Simulation summary

Within PBEsol, AgCs2I [R3m] is found to have a cell volume V (hexagonal axes, Z = 3) of 644.5 Å³.
Fe4O3Br6 [R3m] was studied in PBE, where its unit cell volume (hexagonal axes) equals 1547 Å³ and its number of formula units Z equals 3.
SbGaAlAs3 [C2221] was studied in r²SCAN, where its unit-cell volume equals 606.9 Å³, its number of atoms in the cell equals 24 and its volume per atom equals 25.29 Å³.
InLaO3 [P21/m] was studied in PBEsol, where its conventional cell volume (Z = 2) equals 160.8 Å³.
InCdGeAsSeCl2 [P-3m1] was studied in r²SCAN, where its conventional cell volume (Z = 2) equals 384.2 Å³.
Within r²SCAN, α-PbMgNa2 is found to have a unit cell volume (Z = 2) of 226.1 Å³.
In5AuSc [P4/mmm] was studied in BEEF-vdW, where its volume of the unit cell equals 175.8 Å³ and its number of formula units Z equals 1.
Within PBEsol, Ga7NP6 [R3m] is found to have a cell volume (hexagonal axes, Z = 3) of 790.8 Å³.
Within PET-OMAD-S (machine-learned potential), δ-TiH2 [Fm-3m] is found to have a unit cell volume of 83.72 Å³, a number of formula units Z of 4 and a volume per atom of 6.976 Å³.
Mn3Cr2Ti3C3 [P4/mmm] was studied in PBEsol, where its unit cell volume equals 116.3 Å³ and its number of atoms in the cell equals 11.
MgPd2Ag [P4/mmm] was studied in HSE06, where its cell volume V (Z = 1) equals 64.01 Å³.
Ca2ScWO6 [C2/m] was studied in LDA, where its cell volume V (20 atoms) equals 234.3 Å³.